- vertical Mo0.5W0.5S2/SnSe2 heterostructure of monolayers: HSE06 with r2SCAN's spin-orbit shift calculated bandgap of SnSe2 1.45 eV, calculated bandgap of Mo0.5W0.5S2 2.05 eV
- CaNi3(P2O7)2 in P2_1/c, T = 600 K: r2SCAN+U lattice thermal conductivity κL in the a direction 2.0 W/mK, b-axis lattice thermal conductivity 1.9 W/mK, lattice thermal conductivity along the c axis 2.0 W/mK
- Li3Ga2 in R-3m: r2SCAN meta-GGA average Bader volume of Li 3.7 Å^3, average Bader volume of Ga 31.6 Å^3
- ScZr2Co3 in P-3m1: r2SCAN with spin–orbit coupling magnetic anisotropy energy density 0.055 MJ/m³, magnetic anisotropy energy (MAE) 0.011 meV per magnetic atom, magnetocrystalline anisotropy field μ₀H_A 0.55 T, hardness parameter κ 1.03, upper limit of the energy product 13 kJ/m³, spin magnetization 0.26 T
- K3CePa2Te6 in C2/m: r2SCAN+rVV10 magnetisation μ0M 0.13 T, spin polarization at EF 97 %
- Rb2GeSe3 in C2/m, free holes: r2SCAN with spin–orbit coupling thermopower at 900 K for a doping level of 1e+18 cm⁻³ 781 uV/K, thermopower at 900 K for a doping level of 1e+19 cm⁻³ 583 uV/K, thermopower at 900 K for a doping level of 1e+20 cm⁻³ 384 uV/K, thermopower at 900 K for a doping level of 1e+21 cm⁻³ 189 uV/K
- MgLa3Y2 in P4/mmm: r2SCAN meta-GGA (remark: doubtful: it relaxed to a cell whose proportions differ from the given one's by over 8%) C33 36.93 GPa, C44 27.66 GPa, polarization-averaged intraband plasma energy 3.148 eV, ab-plane unscreened plasma frequency 3.574 eV, intraband plasma frequency ωp (E ∥ c) 2.044 eV, directionally averaged resistivity–mean free path product 15.61 10⁻¹⁶ Ω m²
- ScAl2 in P6_3/mmc: revTPSS volume 17.8 A^3/atom
- In3Ga2BAs6 in P3m1: r2SCAN0 (remark: doubtful: the run may have ended in a false, metastable or unconverged electronic or spin state) calculated band gap Eg 0.53 eV
- Y3Al5S12 in Ia-3d: r2SCAN meta-GGA average Bader volume of Y 14.7 Å^3, average Bader volume of Al 4.9 Å^3, average Bader volume of S 28.5 Å^3
- Ba2Se3S in P1: r2SCAN+rVV10 elastic stiffness C11 46.9 GPa, elastic stiffness C12 24.4 GPa, elastic stiffness C13 30.1 GPa, elastic stiffness C22 70.6 GPa, elastic stiffness C23 25.7 GPa, elastic stiffness C33 54.1 GPa
- Ni2FeSe4 in C2/m: r2SCAN meta-GGA ρλ along the worst axis 35.4 ×10⁻¹⁶ Ω m², transport spin polarization Pt -48 %